Calculated properties

## Li3SeF [Pm-3m]
LDA results
conventional cell volume (Z = 1): 59.54 Å³

## Zr$_{2}$Co$_{2}$Au [P4/mbm]
EAM (force field) results
remark: doubtful: it relaxed to a cell whose proportions differ from the given one's by over 8%
cell volume (Z = 2): 170.9 Å³

## WTi$_{3}$ [P2/m]
PBEsol results
cell volume (4 atoms): 64.30 Å³

## ordered ZrS$_{1.75}$Se$_{0.25}$ [R3m]
PBE results
unit cell volume (hexagonal axes, 36 atoms): 876.8 Å³

## potassium gold telluride (K3AuTe) [Pnma]
r2SCAN results
volume of the unit cell (Z = 4): 918.0 Å³

## LaNdBi$_{2}$ [R$\bar{3}$m]
PBE results
unit cell volume (hexagonal axes, Z = 3): 434.6 Å³
volume per atom: 36.22 Å³

## AuBiIn [F$\bar{4}$3m]
HSE06 results
volume of the unit cell: 319.1 Å³
number of formula units Z: 4
volume per atom: 26.59 Å³

## VBGe$_{2}$ [P3m1]
PET-OMat-S (machine-learned potential) results
unit-cell volume: 61.73 Å³
number of atoms in the cell: 4

## MgAl$_{5}$ [C2/m]
MACE-MPA-0 (machine-learned potential) results
unit cell volume: 207.8 Å³
number of formula units Z: 2

## SrCaS2O8 [R-3]
SevenNet-0 (machine-learned potential) results
unit cell volume (hexagonal axes, 36 atoms): 481.8 Å³

## GaAl3P3Sb [Cm]
LDA results
volume of the unit cell: 349.3 Å³
number of formula units Z: 2

## Pt$_{4}$AgPdGe$_{2}$ [Cm]
PBEsol results
unit cell volume (Z = 2): 243.0 Å³

## Mg$_{2}$Pd [P6$_{2}$22]
PBEsol results
volume of the conventional unit cell (Z = 6): 336.0 Å³

## IrSb3 [Im-3]
r2SCAN results
unit-cell volume (Z = 8): 811.4 Å³

## NbCr$_{2}$W$_{2}$ [Cm]
MACE-MPA-0 (machine-learned potential) results
unit cell volume: 296.4 Å³
number of atoms in the cell: 20

## SiSeF8 [P-1]
r2SCAN+rVV10 results
cell volume V: 296.8 Å³
number of formula units Z: 2

## argutite (germanium dioxide)
PBE results
volume of the conventional unit cell (6 atoms): 58.93 Å³

## In$_{2}$SeS [P$\bar{3}$m1]
PBE+D3 results
conventional cell volume: 228.3 Å³
number of formula units Z: 2

## CdC$_{4}$N$_{2}$H$_{10}$Cl$_{4}$F$_{6}$ [C2/c]
r2SCAN+rVV10 results
volume of the unit cell: 1287 Å³
number of atoms in the cell: 108

## AlAs3O6 [Cmc21]
r2SCAN+rVV10 results
volume of the conventional unit cell: 574.4 Å³
number of formula units Z: 4

## barium squarate [I4/mcm]
r2SCAN+rVV10 results
cell volume: 494.6 Å³
number of formula units Z: 4
volume per atom: 13.74 Å³

## Sc$_{4}$GaAlN$_{2}$ [P$\bar{6}$m2]
PET-OMAD-S (machine-learned potential) results
unit cell volume: 124.5 Å³
number of formula units Z: 1
volume per atom: 15.56 Å³

## ordered Hg$_{0.5}$Zn$_{0.5}$Te [Pm]
PET-MAD-S 1.6+D3(BJ) (machine-learned potential) results
unit cell volume: 499.5 Å³
number of atoms in the cell: 16

## Au6Sb3Te2Se [Cm]
r2SCAN results
cell volume V: 562.3 Å³
number of atoms in the cell: 24
volume per atom: 23.43 Å³

## AlVO4 [Cmcm]
r2SCAN results
unit cell volume: 258.4 Å³
number of atoms in the cell: 24
volume per atom: 10.77 Å³

## ordered CsZnAs$_{0.5}$P$_{0.5}$ [P$\bar{6}$m2]
SevenNet-0 (machine-learned potential) results
volume of the conventional unit cell (6 atoms): 181.1 Å³
volume per atom: 30.18 Å³

## ZrSi$_{4}$C$_{5}$ [R3m]
r2SCAN results
cell volume V (hexagonal axes, 30 atoms): 344.4 Å³

## LuWO$_{4}$ [P2/c]
r2SCAN results
unit cell volume (12 atoms): 141.5 Å³
volume per atom: 11.79 Å³

## Hf$_{4}$C$_{2}$N [C2/m]
r2SCAN results
unit-cell volume (14 atoms): 194.2 Å³

## Y4Ga2N [I4/mmm]
r2SCAN results
volume of the unit cell (Z = 2): 326.2 Å³

## La$_{2}$ZnSi [Amm2]
BEEF-vdW results
unit-cell volume: 214.4 Å³
number of atoms in the cell: 8

## HfZrSi$_{2}$O$_{8}$ [C222]
PBEsol results
cell volume V: 270.0 Å³
number of formula units Z: 2